DFT results

triclinic C14H24CuN2O10S4 [P-1] by r2SCAN+rVV10 -> rigidity modulus 5.7 GPa, Young's modulus 15.3 GPa, transverse contraction ratio 0.35, density 1.79 g/cm3, K 15.7 GPa, A^U 4.9
orthorhombic Ti6NbRh5 [Immm] by r2SCAN meta-GGA -> rigidity modulus 69.2 GPa, Young's modulus 186 GPa, transverse contraction ratio 0.34, density 8.27 g/cm3, K 196 GPa, A^U 0.17
Hf3Rh4Cu [Pmmm] by r2SCAN meta-GGA -> rigidity modulus 75.4 GPa, Young's modulus 201 GPa, transverse contraction ratio 0.33, density 13.1 g/cm3, K 199 GPa, A^U 0.25
orthorhombic Sc4As3Se [Cmmm] by r2SCAN meta-GGA -> rigidity modulus 63.0 GPa, Young's modulus 154 GPa, transverse contraction ratio 0.22, density 4.91 g/cm3, K 91.5 GPa, A^U 0.35
Cs2HfMo3O12 [C2/c] by r2SCAN meta-GGA -> rigidity modulus 12.9 GPa, Young's modulus 32.9 GPa, transverse contraction ratio 0.28, density 4.35 g/cm3, K 21.0 GPa, A^U 1.7
vanadium dioxide(B) [C2/m] by r2SCAN meta-GGA -> rigidity modulus 65 GPa, Young's modulus 173 GPa
tetragonal TiCo4Ga3 [I4/mmm] by r2SCAN meta-GGA -> rigidity modulus 101 GPa, Young's modulus 255 GPa, transverse contraction ratio 0.26, density 8.53 g/cm3, K 178 GPa, A^U 0.35
SrV2O6 [P-31m] by r2SCAN meta-GGA -> rigidity modulus 32.4 GPa, Young's modulus 88.6 GPa, transverse contraction ratio 0.37, density 4.15 g/cm3, K 98.9 GPa, A^U 6.0